{"compound": "MgScGaS4", "space_group": "Imma", "method": "r²SCAN", "atomic volume [Å^3/atom]": 20.1}